First-principles data

tetragonal CeScO2Se (P4mm, tetragonal); r2SCAN; unit-cell volume (5 atoms) 95.60 Å³
monoclinic LiCoFeO3 (lithium cobalt iron oxide) (C2/c, monoclinic); r²SCAN+U; unit-cell volume (Z = 4) 220.6 Å³
trigonal K2Sb2HfS6 (P-3, trigonal); MACE-MPA-0 (machine-learned potential); unit-cell volume (11 atoms) 307.9 Å³; volume per atom 27.99 Å³
Pd5TlSb (P4/mmm); r2SCAN; unit-cell volume 123.8 Å³; number of atoms in the cell 7; volume per atom 17.68 Å³
orthorhombic SnSiGe2 (Pmm2, orthorhombic); PBEsol; unit-cell volume 99.37 Å³; number of formula units Z 1
B2 nickel monoaluminide (Pm-3m, cubic); EAM (force field); unit-cell volume 22.71 Å³; number of atoms in the cell 2
monoclinic La7YSe12 (lanthanum yttrium selenide) (C2, monoclinic); PBEsol; unit-cell volume 1329 Å³; number of atoms in the cell 40; volume per atom 33.23 Å³
monoclinic SrCeBr6 (strontium cerium bromide) (C2/m, monoclinic); r²SCAN+rVV10; unit-cell volume (16 atoms) 579.5 Å³
monoclinic LiBi4Sb3O14 (C2/c, monoclinic); r2SCAN; unit-cell volume (88 atoms) 1183 Å³; volume per atom 13.45 Å³
monoclinic BiSbSe3 (P21/m, monoclinic); PET-MAD-S 1.6 (machine-learned potential); unit-cell volume (Z = 2) 305.7 Å³
monoclinic titanium(IV) sulfide (C2/m, monoclinic); r²SCAN+rVV10; unit-cell volume 3235 Å³; number of formula units Z 52
trigonal Zr2HfS2Se4 (P3m1, trigonal); rVV10; unit-cell volume (Z = 1) 224.3 Å³
orthorhombic GaGe2As (Pmn21, orthorhombic); r2SCAN; unit-cell volume (8 atoms) 183.1 Å³; volume per atom 22.89 Å³
monoclinic SnGe2Te3 (Cm, monoclinic); PBE; unit-cell volume 356.6 Å³; number of atoms in the cell 12
K2Te (Fm-3m); PBEsol+D3; unit-cell volume 518.3 Å³; number of formula units Z 4
tetragonal Cu2TeS (P-4m2, tetragonal); r2SCAN; unit-cell volume 82.60 Å³; number of formula units Z 1